Calculated properties

Formula; Space group; Functional; Result
orthorhombic WCrRuPt; Pmmm; r2SCAN meta-GGA; "ħω_p 4.79 eV; square root of the mean-square Fermi velocity 5.21 ×10⁵ m/s; ρλ 12.1 ×10⁻¹⁶ Ω m²; ωp,min 4.26 eV; largest intraband plasma frequency 5.32 eV; product of resistivity and electron mean free path along the most favourable axis 9.95 ×10⁻¹⁶ Ω m²"
cubic MnPdAuAl; F4̄3m; r2SCAN meta-GGA; "ħω_p 7.45 eV; square root of the mean-square Fermi velocity 9.49 ×10⁵ m/s; ρλ 8.87 ×10⁻¹⁶ Ω m²; charge-current spin polarization Pj 35 %"
rhombohedral NiPd₂Ge₄; R3̄m; r2SCAN meta-GGA; "ħω_p 6.23 eV; square root of the mean-square Fermi velocity 8.53 ×10⁵ m/s; ρλ 11.1 ×10⁻¹⁶ Ω m²; ωp,min 4.30 eV; largest intraband plasma frequency 7.00 eV; product of resistivity and electron mean free path along the most favourable axis 8.84 ×10⁻¹⁶ Ω m²"
hexagonal CaAgSi; P6̄m2; r2SCAN meta-GGA; "ħω_p 3.31 eV; square root of the mean-square Fermi velocity 7.74 ×10⁵ m/s; ρλ 35.7 ×10⁻¹⁶ Ω m²; ωp,min 0.65 eV; largest intraband plasma frequency 4.03 eV; product of resistivity and electron mean free path along the most favourable axis 24.1 ×10⁻¹⁶ Ω m²"